Computed values

With r2SCAN meta-GGA, we obtain for SrPdAu in Imma, no. 74 a plasma frequency of 3.82 eV, a rms Fermi velocity of 7.15 ×10⁵ m/s, a resistivity times mean free path of 25.1 ×10⁻¹⁶ Ω m², a lowest plasma frequency of 3.47 eV, a highest plasma frequency of 4.28 eV and a resistivity times mean free path along best axis of 21.8 ×10⁻¹⁶ Ω m². With DFT (PBEsol), we obtain for ZrFeSi in P4/nmm, no. 129 (lattice parameters set to LuFeSi values) a density of states within about 0.2 eV of the Fermi level of 0.488 states/eV per atom, a shear modulus (Hill average) of 74.07 GPa, a Young's modulus (Hill average) of 180.3 GPa, an elastic constant C11 of 210.8 GPa, an elastic constant C12 of 61.62 GPa and an elastic constant C13 of 56.86 GPa. With r²SCAN + SOC, we obtain for BaAu2SnSe4 in I222 a valence spin splitting of 24 meV, a valence spin splitting coefficient α of 0.33 eV Å, a conduction spin splitting of 4 meV and a conduction spin splitting coefficient α of 0.19 eV Å. With r²SCAN50+SOC, we obtain for GeTe2 in P41212 a theoretical band gap of 2.74 eV. When GeTe2 (phase not stated) is measured, the optical gap is 0.84 eV (film, annealed at 80 °C, partly crystallised, Tauc plot). Calculations on Li$_{2}$MgGa in P4/nmm, no. 129 with r2SCAN meta-GGA yield a bulk modulus of 37 GPa. Calculations on Cd$_{5}$ZnO$_{6}$ in C2/m, no. 12 with r2SCAN meta-GGA yield a gap slope with pressure of 16.0 meV/GPa, a theoretical gap slope with log volume of -2.43 eV, a theoretical least direct gap slope with log volume of -2.35 eV and a hydrostatic bulk modulus of 152 GPa. Calculations on Ac$_{3}$I$_{2}$O$_{10}$ in I4/mmm, no. 139 with r2SCAN meta-GGA yield a net magnetic moment of 0.06 μB per atom. Calculations on a substitutional bismuth impurity at the antimony site (4-fold site) in La$_{2}$Pd$_{4}$AuSb$_{3}$ in C222, no. 21 (site fraction 1/9) with r²SCAN+SOC (remark: doubtful: it includes the strain energy of another functional's geometry) yield a substitution energy of 0.71 eV. With r2SCAN meta-GGA, we obtain for a (11$\bar{2}$2) slab of MgZrIrGa in P$\bar{3}$, no. 147 a work function of 3.24 eV. Calculations on TmOI in P4/nmm, no. 129 (T/K = 600) with r²SCAN+rVV10 yield a cubic forces at classical thermal displacements percent of harmonic of 20, a four phonon percent of heat carrying phonons scattering of 18 and a tunnelling percent of conductivity of 5. Calculations on ZnRhTe in F$\bar{4}$3m, no. 216 ((110) plane strained biaxially by -1.2%) with r2SCAN meta-GGA yield a volume of 19.0 Å³ per atom. Calculations on cubic perovskite BaSiO$_{3}$ with r2SCAN meta-GGA yield a net magnetic moment of 0.00 μB per atom. Calculations on a substitutional magnesium impurity at the gallium site in Ga$_{3}$O$_{3}$(PO$_{4}$) in R3m, no. 160 (in the growth environment that most promotes this defect) with r²SCAN with HSE06 band edges (remark: further charges may be stable) yield a formation energy with Fermi level in mid gap of 0.99 eV. With r²SCAN+rVV10, we obtain for AcSbS in P4/nmm, no. 129 a unscreened plasma energy of free electrons of 4.97 eV, a least unscreened plasma energy over polarisations of 0.23 eV, a lowest plasmon of 12.48 eV, a plasmonic quality −ε1/ε2 at 633 nm of 0.08 and a sunlight absorbed by an opaque piece of 48 %. Calculations on NaLaPd$_{2}$In$_{4}$ in Amm2, no. 38 with r2SCAN meta-GGA yield a permittivity at 633 nm (ε1) of -2.4 and a permittivity at 633 nm (ε2) of 17. Calculations on a neutral oxygen-site vacancy in La$_{2}$Y$_{2}$O in P4/mmm, no. 123 (30-site supercell) with HSE03 yield a density of states within about 0.4 eV of the Fermi level of 0.888 states/eV per atom. Calculations on LaPt4Sn12 in Im-3 with r2SCAN meta-GGA yield a volume of 24.9 Å³ per atom. Calculations on SrY$_{2}$MnN$_{4}$ in Cmcm, no. 63 with r2SCAN meta-GGA yield a net magnetic moment of 0.00 μB per atom. Calculations on a (0001) slab of LaRu$_{3}$B$_{2}$ in P6/mmm, no. 191 (top layer half a layer of Ru, then LaB$_{2}$) with r2SCAN meta-GGA yield a work function of 3.61 eV. Calculations on Sr3US7 in Imm2 with r²SCAN+rVV10 yield a mean electron effective mass of 5.00 electron masses. With the study of adsorption in BEEF-vdW (on RPBE's structures), we obtain for a (102) slab of LaAu$_{3}$Al$_{4}$ in P4/mmm, no. 123 a spread of the adsorption energy of H over BEEF-vdW's ensemble of 0.09 eV, a spread of the adsorption energy of CO over BEEF-vdW's ensemble of 0.10 eV and a spread of the adsorption energy of H less that of CO over BEEF-vdW's ensemble of 0.11 eV. With r²SCAN+U, we obtain for NaCuCrCl$_{6}$ in C2, no. 5 a theoretical band gap of 1.26 eV. Calculations on the interface of PbHf$_{x}$Sn$_{1-x}$O$_{3}$ (x = 0.75) with PbZr$_{x}$Hf$_{1-x}$O$_{3}$ (x = 0.5), (001) orientation, at the in-plane lattice constant of BaZrO$_{3}$ with a dielectric-dependent hybrid + SOC (remark: this method failed a lab check: barrier for electrons) yield an electron barrier from the first layer into the second of -0.011 eV. Calculations on a (100) slab of half-Heusler YNiSb (top layer YSb, then Ni) with r2SCAN meta-GGA yield a work function of 3.03 eV.